Within PBEsol+DMFT, BiFe2F9 (space group P321) (remark: not the ground state) is found to have a largest lasting moment of a d shell in the paramagnet of 4.805 μB and a largest instantaneous moment of a d shell of 4.823 μB. The neutral H interstitial in Cr3Cu2AsS8 (space group No. 166) (28-atom host supercell) was studied in PBEsol+DMFT, where its largest lasting moment of a d shell in the paramagnet equals 2.995 μB and its largest instantaneous moment of a d shell equals 3.246 μB. Within PBEsol+DMFT, AgCoBa2C (space group No. 123) (at a pressure of 3 GPa) is found to have a largest lasting moment of a d shell in the paramagnet of 0.553 μB, a largest instantaneous moment of a d shell of 1.459 μB and a mass enhancement of the quasiparticles of 1.540. Ge substituting for Cr in NiCr2Te4 (space group I41/amd) (1 in 8) was studied in PBEsol+DMFT, where its largest lasting moment of a d shell in the paramagnet equals 3.169 μB and its largest instantaneous moment of a d shell equals 3.420 μB. Cu7Co (space group No. 225) was studied in PBEsol+DMFT (remark: not the ground state), where its largest lasting moment of a d shell in the paramagnet equals 1.112 μB, its largest instantaneous moment of a d shell equals 1.634 μB and its mass enhancement of the quasiparticles equals 2.779. Within PBEsol+DMFT, Ta2NiCl12 (space group No. 2) (ε = -3.6% along [100], all other strain components zero) is found to have a largest lasting moment of a d shell in the paramagnet of 1.859 μB and a largest instantaneous moment of a d shell of 1.900 μB. Within PBEsol+DMFT, Al3PtFe2 (space group No. 123) ([100] axis strained uniaxially by -2%) is found to have a largest lasting moment of a d shell in the paramagnet of 0.350 μB, a largest instantaneous moment of a d shell of 1.643 μB and a mass enhancement of the quasiparticles of 1.451. Mn4YBaP4 (space group No. 123) was studied in PBEsol+DMFT, where its largest lasting moment of a d shell in the paramagnet equals 1.181 μB, its largest instantaneous moment of a d shell equals 2.211 μB and its mass enhancement of the quasiparticles equals 2.648. Within PBEsol+DMFT, Al3Fe2Mn (space group No. 65) (fixed MnFe2Ga3 cell) is found to have a largest lasting moment of a d shell in the paramagnet of 2.709 μB and a largest instantaneous moment of a d shell of 3.052 μB. Within PBEsol+DMFT, CrMgH6 (space group No. 148) is found to have a largest lasting moment of a d shell in the paramagnet of 2.191 μB and a largest instantaneous moment of a d shell of 2.702 μB. Zr2TiMgC (space group No. 123) (fixed MgScZr2C cell) was studied in PBEsol+DMFT, where its largest lasting moment of a d shell in the paramagnet equals 0.208 μB, its largest instantaneous moment of a d shell equals 1.646 μB and its mass enhancement of the quasiparticles equals 1.125. NiPdP (space group No. 189) was studied in PBEsol+DMFT, where its largest lasting moment of a d shell in the paramagnet equals 0.056 μB, its largest instantaneous moment of a d shell equals 0.991 μB and its mass enhancement of the quasiparticles equals 1.165. Within PBEsol+DMFT, HfMn2Al5 (space group I4/mmm) is found to have a largest lasting moment of a d shell in the paramagnet of 2.240 μB and a largest instantaneous moment of a d shell of 2.744 μB. Pt9MnTa2 (space group No. 123) (fixed Zr2MnPt9 cell) was studied in PBEsol+DMFT, where its largest lasting moment of a d shell in the paramagnet equals 4.162 μB and its largest instantaneous moment of a d shell equals 4.232 μB. Nb2Se5 (space group No. 12) was studied in PBEsol+DMFT, where its largest lasting moment of a d shell in the paramagnet equals 0.013 μB, its largest instantaneous moment of a d shell equals 1.675 μB and its mass enhancement of the quasiparticles equals 1.030. Within PBEsol+DMFT, a (100) film of NbRh5 (about 8 Å thick, with Hf for the outermost Nb) is found to have a largest lasting moment of a d shell in the paramagnet of 0.216 μB, a largest instantaneous moment of a d shell of 1.689 μB and a mass enhancement of the quasiparticles of 1.241. Within PBEsol+DMFT, Ni3AuCu2 (space group P6/mmm) is found to have a largest lasting moment of a d shell in the paramagnet of 0.321 μB, a largest instantaneous moment of a d shell of 1.013 μB and a mass enhancement of the quasiparticles of 2.100. Within PBEsol+DMFT, Hf at the Nb position in NiCo4Nb (space group No. 216) (1/4 substitution) is found to have a largest lasting moment of a d shell in the paramagnet of 0.532 μB and a largest instantaneous moment of a d shell of 1.756 μB. iron(II) sulfide (space group No. 194) was studied in PBEsol+DMFT, where its largest lasting moment of a d shell in the paramagnet equals 0.493 μB, its largest instantaneous moment of a d shell equals 1.731 μB and its mass enhancement of the quasiparticles equals 1.638. Rh2Au3 (space group I4/mmm) was studied in PBEsol+DMFT, where its largest lasting moment of a d shell in the paramagnet equals 0.334 μB, its largest instantaneous moment of a d shell equals 1.275 μB and its mass enhancement of the quasiparticles equals 1.371. Within PBEsol+DMFT, CdNiC2O6 (space group R-3) is found to have a largest lasting moment of a d shell in the paramagnet of 1.871 μB and a largest instantaneous moment of a d shell of 1.905 μB. AgPtNb6 (space group No. 200) was studied in PBEsol+DMFT, where its largest lasting moment of a d shell in the paramagnet equals 0.163 μB, its largest instantaneous moment of a d shell equals 1.750 μB and its mass enhancement of the quasiparticles equals 1.131. Ni3Fe2V (space group No. 123) (+1.6% equibiaxial strain in (001)) was studied in PBEsol+DMFT, where its largest lasting moment of a d shell in the paramagnet equals 2.186 μB and its largest instantaneous moment of a d shell equals 2.562 μB. Within PBEsol+DMFT, a (010)-oriented film of Zn5Co6Hf (~12 Å thick ({110} of the parent cubic lattice)) is found to have a largest lasting moment of a d shell in the paramagnet of 0.530 μB, a largest instantaneous moment of a d shell of 1.429 μB and a mass enhancement of the quasiparticles of 1.803. Within PBEsol+DMFT, Mn2RuAuSb2 (space group P-4m2) (+1% uniaxial strain along [110]) is found to have a largest lasting moment of a d shell in the paramagnet of 3.774 μB and a largest instantaneous moment of a d shell of 3.889 μB. CrGa2O4 (space group P-3m1) was studied in PBEsol+DMFT, where its largest lasting moment of a d shell in the paramagnet equals 3.002 μB and its largest instantaneous moment of a d shell equals 3.108 μB. Within PBEsol+DMFT, TaFeMg2N4 (space group No. 10) (remark: not the ground state) is found to have a largest lasting moment of a d shell in the paramagnet of 1.009 μB, a largest instantaneous moment of a d shell of 1.673 μB and a mass enhancement of the quasiparticles of 3.533. CuZnF5 (space group C2/c) was studied in PBEsol+DMFT (remark: not the ground state), where its largest lasting moment of a d shell in the paramagnet equals 1.826 μB and its largest instantaneous moment of a d shell equals 1.867 μB. PtCr8 (space group No. 139) (fixed V8Pt cell) was studied in PBEsol+DMFT, where its largest lasting moment of a d shell in the paramagnet equals 0.421 μB, its largest instantaneous moment of a d shell equals 2.112 μB and its mass enhancement of the quasiparticles equals 1.422. Within PBEsol+DMFT, Ga2Fe5Ge (space group No. 139) (fixed Fe5Si2Ge cell) is found to have a largest lasting moment of a d shell in the paramagnet of 2.194 μB and a largest instantaneous moment of a d shell of 2.507 μB. Within PBEsol+DMFT, Au3Pd4V (space group No. 69) (-3% (001) biaxial strain, out-of-plane dimension fixed) is found to have a largest lasting moment of a d shell in the paramagnet of 1.947 μB, a largest instantaneous moment of a d shell of 2.543 μB and a mass enhancement of the quasiparticles of 2.534. Within PBEsol+DMFT, fluorite-type cobalt disilicide (space group No. 225) is found to have a largest lasting moment of a d shell in the paramagnet of 0.047 μB and a largest instantaneous moment of a d shell of 1.274 μB.